Computed values

## Ca2Mn3O8 (space group C2/m)
r2SCAN+U results
Ca-projected mean phonon frequency: 237 cm-1
Mn-projected mean phonon frequency: 341 cm-1
O-projected mean phonon frequency: 466 cm-1

## VNi14Al (space group P4/mmm)
r2SCAN meta-GGA results
N(E_F): 1.08 per eV per atom

## amorphous indium zinc aluminum oxide (Zn/(In+Zn+Al) = 0.12, Al/(In+Zn+Al) = 0.07)
r2SCAN+rVV10 results
remark: a learned potential made the glass
⟨Z*⟩ of Al: 2.83 e
⟨Z*⟩ of In: 3.23 e
⟨Z*⟩ of O: -2.13 e
⟨Z*⟩ of Zn: 2.17 e

## HfTaMn2 (space group P4/mmm)
r2SCAN meta-GGA results
shortest Ta–Mn bond length: 2.64 angstrom
shortest Hf–Mn bond length: 2.72 angstrom

## TaCoRuSn (space group F-43m)
r2SCAN meta-GGA results
volume per atom: 15.4 Å³/atom

## Cu8Ge (space group I4/mmm), at 5 GPa
PET-MAD-S 1.6 (machine-learned potential) results
volume per atom: 11.4 Å³/atom

## K2ZnSb(SH)S3 (space group P-1), conduction electrons
HSE06 + SOC results
Seebeck coefficient at 900 K and a carrier concentration of 1e+18 cm⁻³: -726 μV/K
Seebeck coefficient at 900 K and a carrier concentration of 1e+19 cm⁻³: -527 μV/K
Seebeck coefficient at 900 K and a carrier concentration of 1e+20 cm⁻³: -331 μV/K
Seebeck coefficient at 900 K and a carrier concentration of 1e+21 cm⁻³: -145 μV/K

## NiPdF6 (space group Fm-3m)
HSE06 hybrid DFT results
largest unsigned sphere-projected magnetic moment among nickel sites: 1.71 Bohr magnetons

## Fe2Ga3 (space group P-3m1)
PET-OMat-S (machine-learned potential) results
lowest zone-center optical phonon frequency (negative if imaginary): 93.01 cm-1

## CuTa4Se8 (space group P63/mmc)
r2SCAN meta-GGA results
shortest Ta–Se bond length: 2.57 angstrom
shortest Cu–Se bond length: 2.59 angstrom

## Li4AgCl5 (space group P3m1)
r2SCAN shifted to the HSE06 gap results
lowest photon energy with direct absorption coefficient α_dir ≥ 1 μm⁻¹: 4.17 eV
theoretical absorption onset relative to the band gap: 0.51 eV
lowest photon energy with direct absorption coefficient α_dir ≥ 10 μm⁻¹: 7.27 eV
linear absorption coefficient (direct transitions, 589 nm): 0.00 per μm
ideal solar cell efficiency η (thickness L = 0.5 μm, direct absorption): 0.1 %

## LaTaO4 (space group I41/a), +1.2% biaxial strain parallel to (001)
PET-OMat-S (machine-learned potential) results
lowest zone-center optical phonon frequency (negative if imaginary): 72.96 cm-1